Ag$_3$NbS$_4$ (space group P-43m) | r²SCAN+rVV10 | net moment: 0.00 μB per formula unit
Mg$_2$ZnO$_3$ (space group Immm) | DFT-HSE06 | total magnetic moment: 0.00 μB/formula unit
Pb$_2$Sc$_4$TiO$_{12}$ (space group P-1) | DFT-r2SCAN | magnetic moment: 0.00 μB/formula unit
BiMg$_4$Al$_3$Cr$_4$S$_{16}$ (space group P2/m) | DFT-HSE06 | magnetic moment: 0.00 μB/formula unit
NaPbIF2 (space group P21/m) | HSE06+D3 | net moment per formula unit: 0.00 μB
NaV$_2$O$_4$ (space group Fd-3m) | DFT-PBEsol (remark: another spin order may be lower) | net moment per formula unit: 2.91 μB
Y$_5$Si$_3$N$_9$ (space group Cmce) | DFT-r2SCAN | total spin moment: 0.00 μB/formula unit
BiPSe$_3$ (space group R3c) | DFT-r2SCAN | net moment per formula unit: 0.00 μB
FeAu$_7$ (space group Fm-3m) | DFT-r2SCAN | net magnetic moment: 0.00 μB per formula unit
TiVO$_4$ (space group I4$_1$md) | AM05 | net moment: 1.00 μB/formula unit
KAu2Cd3Sb (space group P4/nmm) | r²SCAN+rVV10 | total magnetic moment per formula unit: 0.00 μB
Sc4Zn3Al (space group R-3m) | DFT-r2SCAN | total magnetic moment per formula unit: 0.00 μB
Pd$_3$In (space group P6$_3$/mmc) | DFT-PBE | net magnetic moment: 0.00 μB per formula unit
Li$_6$CuVF$_{12}$ (space group R-3) | PBE+U | net magnetic moment: 0.00 μB per formula unit
LaPtAgSn$_2$ (space group P4/nmm) | DFT-r2SCAN | magnetic moment: 0.00 μB/formula unit
infinite-layer GdNiO$_2$ | PBEsol+U (remark: another spin order may be lower) | magnetic moment: 7.17 μB per formula unit
2H-CuFeO2 (space group P63/mmc) | r²SCAN+U | magnetic moment: 0.00 μB/formula unit
Ni$_5$Al$_3$Si$_2$ (space group R-3m) | DFT-PBE | magnetic moment per formula unit: 0.00 μB
Ag$_2$HgGeSe$_4$ (space group I-42m) | r²SCAN+rVV10 | total spin moment: 0.00 μB per formula unit
Re$_2$CoZn (space group P4mm) | WC (remark: another spin order may be lower) | magnetic moment: 0.89 μB per formula unit
BaSrLaFeO6 (space group F-43m) | DFT-PBEsol (remark: not the ground state) | total spin moment per formula unit: 3.0 μB
NiAs-type cobalt monoantimonide (space group P6$_3$/mmc) | DFT-r2SCAN | net moment: 0.00 μB/formula unit
SrGa$_2$H$_2$ (space group P-3m1) | DFT-r2SCAN | magnetic moment per formula unit: 0.00 μB
K4OsO4 (space group C2/m) | DFT-r2SCAN | net moment: 0.00 μB per formula unit